Calculated properties

Na3Pa2NpTe6 (space group C2/m) by r²SCAN+rVV10 -> energy above hull 13 meV/atom, cohesive energy 4.24 eV/atom, states at Fermi level 0.34 per eV per atom, unenhanced Sommerfeld coefficient 9.7 mJ/(mol K²), density 6.69 g/cm³, formation energy with spin-orbit coupling -1.132 eV/atom
HfNi2Si3 (space group I4/mmm) by r2SCAN -> energy above hull 0.0 meV/atom, cohesive energy 5.61 eV/atom, states at Fermi level 0.30 per eV per atom, unenhanced Sommerfeld coefficient 4.26 mJ/(mol K²), density 7.65 g/cm³, formation energy with spin-orbit coupling -0.657 eV/atom